DFT results

| Compound | Space group | Method | Result |
|---|---|---|---|
| hexagonal VHf6Sb2 | P-62m, #189 | DFT-r2SCAN | net magnetic moment μ 0.11 μB/atom |
| NpAm4O10 | I4/mmm | DFT-r2SCAN | reflectivity (450 nm) 11 %; reflectivity (550 nm) 8 %; reflectivity (633 nm) 8 %; reflectivity (650 nm) 13 % |
| monoclinic TcCuCa2O6 | P21/c, #14 | r²SCAN+U | ⟨V_Bader⟩(Ca) 11.2 Å^3; ⟨V_Bader⟩(Cu) 9.1 Å^3; ⟨V_Bader⟩(Tc) 8.8 Å^3; ⟨V_Bader⟩(O) 12.4 Å^3 |
| tetragonal Ag4IrSc5 | P4/mmm, #123 | DFT-r2SCAN | reflectivity (450 nm) 35 %; reflectivity (550 nm) 34 %; reflectivity (633 nm) 47 %; reflectivity (650 nm) 49 % |
| triclinic Cu2AgCl6 | P-1, #2 | r²SCAN+rVV10 | shear elastic modulus 13.3 GPa; modulus of elasticity 33.7 GPa; negative ratio of transverse to axial strain 0.26; theoretical density 3.76 g/cm³; bulk modulus (K) 23.3 GPa; Ranganathan–Ostoja-Starzewski anisotropy index 0.87 |
| tetragonal FeNiTeO6 | P42nm, #102 | r²SCAN with spin–orbit coupling | magnetocrystalline anisotropy K 0.73 MJ/m³; magneto-crystalline anisotropy energy E_MCA 0.22 meV per magnetic atom |
| monoclinic C4H6DyFO6 | C2/m, #12 | r²SCAN+rVV10 shifted to the HSE06 gap | n∞ 1.61; ion-clamped dielectric constant 2.60; refractive index at 589 nm 1.63; birefringence in the long-wavelength limit 0.147; Δn at 589 nm 0.154; Abbe number 64 |
| hexagonal Sn2Ga3RhLa3 | P-62m, #189 | DFT-r2SCAN | ε1 at 633 nm 3.0; ε2 at 633 nm 24 |